r²SCAN run on L10 Ni₂FeGa (space group I4/mmm, #139) finished: free-carrier plasma energy without interband screening = 6.55 eV, lowest unscreened intraband plasma energy over electric-field directions = 6.44 eV, position of the lowest plasmon resonance = 16.51 eV, αs (opaque sample) = 38 %, luminous transmittance of a 10 nm thick film = 20 %, spectral width of the hyperbolic regime = 0.00 eV
HSE run on cation-ordered wurtzite Zn₃WN₄ finished: calculated direct gap Eg^dir = 4.04 eV, D_calc = 7.36 g/cm^3, E_hull (compound itself excluded from the hull) = -126 meV per atom
WC run on tantalum silicide (Ta₃Si₄) (space group I4/mmm, #139) finished: E_f = -0.42 eV atom⁻¹
r²SCAN run on Zr₃PdPt₂In₂Ga (space group Amm2, #38) finished: C44 = 73.0 GPa, C55 = 84.6 GPa, C66 = 80.9 GPa
GGA-PBEsol run on cesium aluminum telluride (CsAlTe₂) (space group C2/c, #15), (100) surface, film thickness 11.1 Å finished: surface energy = 0.17 J/m2
r²SCAN run on Hf₂ZrTaCo₈ intermetallic (space group R3m, #160) finished: 3d orbital population per Co atom (occupied states) = 7.8, EF-referenced center of mass of the occupied Co 3d partial DOS = -2.61 eV
r2SCAN with HSE06 band edges run on BeGeN₂ (space group Pna2₁, #33), lithium-on-beryllium substitution, at the chemical potentials of the host's decomposition phases (remark: further charges may be stable) finished: formation energy ΔEf with the Fermi level at the center of the bandgap = 0.94 eV
r²SCAN run on magnesium nickel silicide (Mg₃Ni₆Si₂) (space group Im3̄m, #229) finished: 3d orbital population per Ni atom (occupied states) = 9.0, EF-referenced center of mass of the occupied Ni 3d partial DOS = -2.04 eV, 3p orbital population per Si atom (occupied states) = 3.4, EF-referenced center of mass of the occupied Si 3p partial DOS = -4.43 eV